[PET-OMat-S (machine-learned potential)] Mg6TlGaN [F-43m]: cell volume (Z = 4) = 681.2 Å³, volume per atom = 18.92 Å³
[r2SCAN] monoclinic NiPdSi2 [P2_1/m, no. 11]: unit-cell volume = 107.4 Å³, number of formula units Z = 2
[r2SCAN+rVV10] Th4Ge3Bi [Pmmm]: unit cell volume (8 atoms) = 236.0 Å³, volume per atom = 29.50 Å³
[PBEsol] In3AlAs3Bi [R3m]: unit cell volume (hexagonal axes, 24 atoms) = 696.2 Å³, volume per atom = 29.01 Å³
[HSE06] orthorhombic BaFe2O4 [Cmc2_1, no. 36]: unit cell volume = 873.0 Å³, number of formula units Z = 8, volume per atom = 15.59 Å³
[r2SCAN] Li7BiO6 [R3]: unit-cell volume (hexagonal axes) = 409.0 Å³, number of formula units Z = 3
[PBE+D3] monoclinic NiP2 [C2/c] (remark: D3 may have made this false): cell volume V = 169.7 Å³, number of atoms in the cell = 12
[PBEsol] tetragonal Tl2CdSnSe4 [I-42m, no. 121]: unit cell volume = 433.8 Å³, number of formula units Z = 2
[r2SCAN] orthorhombic YPd2Au5 [Pbam, no. 55]: unit cell volume = 284.8 Å³, number of formula units Z = 2
[PET-OMAD-S (machine-learned potential)] TaW4Mo5 [P4/mmm]: unit cell volume (10 atoms) = 156.7 Å³, volume per atom = 15.67 Å³
[PET-OMat-S (machine-learned potential)] LaMn2Sn2N [Cmmm]: volume of the unit cell (12 atoms) = 226.0 Å³
[r2SCAN] trigonal TaCSi [P3_212, no. 153]: volume of the unit cell (Z = 3) = 107.7 Å³
[HSE06] CdO [P63/m]: conventional cell volume (12 atoms) = 239.2 Å³
[N12] CuIrS2 [P21/m] (remark: doubtful): conventional cell volume = 144.1 Å³, number of formula units Z = 2
[PET-OMAD-S (machine-learned potential)] hexagonal LaGe4C4 [P-6m2, no. 187]: cell volume V = 175.9 Å³, number of atoms in the cell = 9, volume per atom = 19.55 Å³
[MACE-MPA-0 (machine-learned potential)] orthorhombic Hf2RuPdP2 [Ama2, no. 40]: unit-cell volume (Z = 8) = 851.6 Å³
[r2SCAN+rVV10] Tl4S3 [P21/c]: cell volume V = 776.4 Å³, number of formula units Z = 4
[HSE06] tetragonal CaMgBiH [P4/nmm, no. 129]: volume of the conventional unit cell = 176.2 Å³, number of formula units Z = 2, volume per atom = 22.03 Å³
[r2SCAN+rVV10] La2Ni3PtSi4 [P-4m2]: conventional cell volume = 163.8 Å³, number of formula units Z = 1
[HSE06] hexagonal SrLiBi [P-6m2, no. 187]: conventional cell volume = 90.86 Å³, number of formula units Z = 1
[r2SCAN] monoclinic Ta6W3Ru [P2_1/m, no. 11]: unit cell volume = 335.4 Å³, number of atoms in the cell = 20
[PBEsol] trigonal BeMg3O4 [P3m1, no. 156]: unit cell volume = 85.58 Å³, number of atoms in the cell = 8, volume per atom = 10.70 Å³
[r2SCAN] monoclinic Fe3Ge4 [C2/m, no. 12]: conventional cell volume = 208.5 Å³, number of atoms in the cell = 14
[HSE06] monoclinic Lu2WO6 [P2/c, no. 13]: unit cell volume = 431.3 Å³, number of atoms in the cell = 36
[PBE] rhombohedral AlIr [R-3m, no. 166]: unit-cell volume (hexagonal axes, Z = 3) = 85.68 Å³, volume per atom = 14.28 Å³
[MACE-MPA-0+D3(BJ) (machine-learned potential)] Al4Se3S [P3m1]: volume of the conventional unit cell = 191.9 Å³, number of formula units Z = 1
[PBE] RhAl [R-3m]: unit cell volume (hexagonal axes) = 81.06 Å³, number of formula units Z = 3
[r2SCAN+rVV10] rhombohedral LiBiGa6O12 [R-3, no. 148]: unit-cell volume (hexagonal axes) = 639.6 Å³, number of formula units Z = 3
[r2SCAN] Fe(SO4)F [C2/c]: unit cell volume = 331.0 Å³, number of atoms in the cell = 28, volume per atom = 11.82 Å³
[r2SCAN+rVV10] beta-Ga2O3: volume of the conventional unit cell = 208.4 Å³, number of atoms in the cell = 20
[r2SCAN+D3(BJ)] tetragonal CaSbS2F [P4/nmm, no. 129]: unit cell volume = 200.7 Å³, number of atoms in the cell = 10
[r2SCAN+D3(BJ)-ATM] B27 TiSi: volume of the unit cell = 116.5 Å³, number of formula units Z = 4